r2SCAN with HSE06 band edges predicts that Al on the N site (Al_N) in YAl7N8 in Cm (Wyckoff 2a (0.7, 0, 0.01), at the chemical potential limit that most favors the defect) has a formation energy with Fermi level at valence band top (charge +1) of 2.84 eV, a formation energy with Fermi level at valence band top (charge 0) of 5.51 eV, a formation energy with Fermi level at valence band top (charge -1) of 8.65 eV and a formation energy with Fermi level at valence band top (charge -2) of 12.30 eV.

r2SCAN with HSE06 band edges predicts that As substituting for Si (As_Si) in Ba2AgSi3 in Fddd (Wyckoff position 16f (0.12, 0.47, 0.12), at the chemical potential limit most favorable to the defect) has a formation energy with Fermi level at valence band top (charge +1) of 0.31 eV and a formation energy with Fermi level at valence band top (charge 0) of 0.47 eV.

r2SCAN with HSE06 band edges predicts that interstitial H (H_i) in HgZnS2 in P-4m2 (optimal growth conditions for forming the defect) has a formation energy with Fermi level at valence band top (charge +1) of 0.17 eV and a formation energy with Fermi level at valence band top (charge 0) of 1.70 eV.

r2SCAN+rVV10 with HSE06 band edges gives S on the Te site (S_Te) in tetradymite (Bi2Te2S) (optimal growth conditions for forming the defect) a formation energy with Fermi level at valence band top (charge 0) of 0.18 eV.

r2SCAN+rVV10 with HSE06 band edges predicts that S vacancy in Cd2SeS in P3m1 (in the growth that favours it most) (remark: further charges may be stable) has a formation energy with Fermi level at valence band top (charge +2) of -0.36 eV, a formation energy with Fermi level at valence band top (charge +1) of 0.96 eV and a formation energy with Fermi level at valence band top (charge 0) of 1.34 eV.

r2SCAN+rVV10 with HSE06 band edges predicts that interstitial H (H_i) in HgCdTe2 in P-4m2 (optimal growth conditions for forming the defect) has a formation energy with Fermi level at valence band top (charge +1) of 1.07 eV, a formation energy with Fermi level at valence band top (charge 0) of 1.79 eV and a formation energy with Fermi level at valence band top (charge -1) of 3.04 eV.

r2SCAN+rVV10 with HSE06 band edges gives F substituting for Te (F_Te) in Cd4Te3Se in Pmm2 (Wyckoff 1c, x = 0.5, y = 0, z = 0.26, in the chemical potential limit that most favors the defect) a formation energy with Fermi level at valence band top (charge +1) of 0.39 eV and a formation energy with Fermi level at valence band top (charge -1) of 2.66 eV.

r2SCAN with HSE06 band edges predicts that interstitial O in SrGeTeO6 in P312 (in the growth that favours it most) has a formation energy with Fermi level at valence band top (charge 0) of 2.95 eV and a formation energy with Fermi level at valence band top (charge -1) of 7.11 eV.